Computed values

Formula & Symmetry & Case & Functional & Remark & Result \\
\hline
YHf$_2$Zr$_3$N$_6$ & C2/m & - & r2SCAN & - & mean Bader basin volume (Y) 12.0 Å³; mean Bader basin volume (Hf) 11.1 Å³; mean Bader basin volume (Zr) 11.8 Å³; mean Bader basin volume (N) 12.9 Å³ \\
FeCr3TiTe6 & R3 & (01-12) surface & r2SCAN & - & surface energy 0.46 J/m² \\
CsLuCdTe$_3$ & Cmcm & - & HSE06 & - & calculated least direct gap 2.30 eV \\
TiSn3SSe7 & Pm & -2.4% biaxial strain in the (001) plane & LDA & - & density of states within about 0.4 eV of the Fermi level 0.284 states/eV per atom \\
LiHfNO & Pmmn & - & SCAN & - & calculated smallest direct gap 2.316 eV \\
ScAgGa & P-6m2 & - & r2SCAN & - & magnetisation 0.056 T; spin polarisation at Fermi level 39 % \\
CuAl$_5$Te$_8$ & C2 & - & r2SCAN+rVV10 and r2SCAN & signs depend on the cell's orientation & piezoelectric stress coefficient (e34) 0.04 C/m²; piezoelectric stress coefficient (e36) 0.02 C/m² \\
Pr$_4$N$_2$Se$_3$ & C2/c & - & r2SCAN & - & nearest neighbours (Pr–N) 2.34 Å; nearest neighbours (Pr–Se) 3.04 Å \\
NiMo6Te6 & C2/m & - & r2SCAN+rVV10 & - & net moment 0.00 μB per atom \\
MoB (001)/NbAs (001) stack & - & - & r2SCAN+rVV10 & - & shortest distance across 2.30 Å \\
Heusler FeCo2Ge & Fm-3m & +2.4% uniaxial strain along [110] & SevenNet-0 (machine-learned potential) & - & lowest optical phonon at the zone centre (negative if imaginary) 89.45 cm⁻¹ \\
Ba3LaYS6 & R-3c & - & r2SCAN+rVV10 & - & gap slope with pressure -30.6 meV/GPa; calculated gap slope with log volume 1.53 eV; calculated least direct gap slope with log volume 1.25 eV; hydrostatic bulk modulus 50.1 GPa \\